{"compound": "Ta4Co5As5", "space_group": "I-4", "method": "r²SCAN with spin–orbit coupling", "valence spin splitting [meV]": 0.00, "conduction spin splitting [meV]": 29, "conduction spin splitting coefficient α [eV Å]": 0.19}